DFT results

Ca<sub>3</sub>P<sub>4</sub> (space group Fdd2) by DFT (r2SCAN) => vibrational free energy at 50 K 40 meV atom⁻¹, vibrational free energy at 100 K 37 meV atom⁻¹, vibrational free energy at 200 K 23 meV atom⁻¹, vibrational free energy at 298 K -1 meV atom⁻¹, vibrational free energy at 600 K -116 meV atom⁻¹, vibrational free energy at 1000 K -327 meV atom⁻¹
LaYNi<sub>2</sub>Ge<sub>4</sub> (space group Amm2) by BLYP => average DOS within approximately ±0.2 eV of the Fermi level 0.450 states/eV per atom
Y<sub>4</sub>CBiSb (space group Cmcm) by r2SCAN+rVV10 => Bader partial charge averaged over Y sites 1.58 e, Bader partial charge averaged over C sites -2.32 e, Bader partial charge averaged over Bi sites -1.94 e, Bader partial charge averaged over Sb sites -2.04 e
TlUSe<sub>2</sub>Cl (space group P2<sub>1</sub>/m) by hybrid DFT (HSE06) => calculated min. direct gap 2.46 eV